Computed values

compound; space group; system; method; remark; result
Fe₂YGdO₆; Pmc2₁; -; r²SCAN+U; -; E_form -2.8 eV per atom
Cd₃Au₂Y₃; P6̄2m; -; DFT (r2SCAN); -; "ratio of absorption cross-section to particle volume for a small sphere suspended in water at wavelengths of 400 to 700 nm 26 μm²/μm³; ratio of absorption cross-section to particle volume for a small sphere suspended in water at wavelengths of 700 to 1350 nm 5.1 μm²/μm³"
Pt₉Y₂Sb; P4/mmm; Y-site Zr (ZrY), substituted fraction x = 1/4; AM05; -; D(E) averaged from about 0.4 eV below to about 0.4 eV above E_F 0.452 states/eV per atom
antifluorite Be₂C; -; self-trapped electron; DFT (r2SCAN); no self-trapped carrier was found; polaron stabilization energy 0.00 eV
C₁₈H₁₀N₂O; P1̄; -; r²SCAN+rVV10; -; m_e* 6.70 m_0
Ti₂Si₃; Fmmm; Si-site Sb (SbSi) (site 1 of 2), substituted fraction x = 1/18; optB88-vdW; -; D(E) averaged from about 0.4 eV below to about 0.4 eV above E_F 0.417 states/eV per atom
double perovskite RuHoBa₂O₆; -; neutral O vacancy defect (VO), O-rich limit; DFT (r2SCAN); -; unrelaxed defect formation energy 4.76 eV
PdZrHf; P4/nmm; -; DFT (r2SCAN); -; "reflectivity for light of wavelength 450 nm 55 %; reflectivity for light of wavelength 550 nm 61 %; reflectivity for light of wavelength 633 nm 63 %; reflectivity for light of wavelength 650 nm 63 %"
C22H18CuN2O18Yb2; P-1; -; r²SCAN+rVV10; -; "absolute value of eQV_zz/h at the copper nucleus 48.5 MHz; frequency of the uppermost Cu NQR line 25.2 MHz"
Pd₄Nb₅As₄; I4/m; -; DFT-PBEsol; -; "temperature coefficient of resistivity at 300 K 0.36 % per K; ρ(77 K) 15 micro-ohm cm; electrical resistivity ρ at 300 K of a 8 nm wire oriented along the most favourable of the three axes 110 micro-ohm cm; current-weighted average electron MFP ⟨ℓ⟩ at 300 K 3.0 nm; Drude lifetime τ_D at T = 300 K 9.0 fs; electronic thermal conductivity κ_e at 300 K estimated using the Wiedemann-Franz law 8.3 W/(m K)"
AgRh₄Ca₂Sb₃; P4̄m2; -; DFT (r2SCAN); -; bulk modulus B 110 GPa
BaLi₂As₂(100); I4/mmm; thickness t = 6.7 Å; hybrid DFT (HSE06); -; E_surf 0.9 J/m2
RuCd₂Ag₃O₆; C2/m; -; DFT (r2SCAN); -; "average Ag Bader charge 0.54 e; average Cd Bader charge 1.33 e; average Ru Bader charge 2.15 e; average O Bader charge -1.07 e"
CuLi₄At₅; R3m; -; r²SCAN+rVV10; -; "average Li Bader charge 0.88 e; average Cu Bader charge 0.29 e; average At Bader charge -0.77 e"
GeAs₄Se₈; F4̄3m; -; r²SCAN+rVV10; -; bulk modulus B 40 GPa
Ta2Ru3Ga; P4/mmm; -; DFT (r2SCAN); -; resistivity × MFP, worst axis 221 ×10⁻¹⁶ Ω m²
GeSi₅N₈; F4̄3m; -; DFT (r2SCAN); -; mean atomic volume 8 Å3/atom
Pd₅SrSi; P4/mmm; -; DFT (r2SCAN); -; "G-modulus 41 GPa; Young's modulus 109 GPa"
interface between a-Al₀.₇Ho₀.₃O₁.₅ and GaN; -; -; r²SCAN with hybrid band edges; "a learned potential made the glass; this method failed a lab check: barrier for electrons; 4f levels left out"; conduction band discontinuity (Al₀.₇Ho₀.₃O₁.₅ relative to GaN) 2.17 eV
Al₀.₈₈₉In₀.₁₁₁As; F4̄3m; random alloy; hybrid DFT (HSE06); -; calculated electronic band gap 2.1 eV
NbTiSi₄; P1̄; -; r²SCAN-L; doubtful: it includes the strain energy of another functional's geometry; enthalpy of mixing ΔH_mix from the Cmcm end members NbSi₂ and TiSi₂ 6.022 meV/atom
AgNa₄TeO₆; C2/c; -; DFT (r2SCAN); -; "N_v at 300 K 6.1e+20 cm^-3; splitting between the top valence band and the next same-spin band 0.01 eV; energy distance to the opposite-spin VBM 0.72 eV"
NiCa₁₆Si₇O₃₂; P1; -; hybrid DFT (HSE06); -; calculated electronic band gap 1.7 eV
Ta₂MnF₁₂; P1̄; sheet, 2L; r²SCAN+rVV10; -; cleavage energy 0.3 J/m2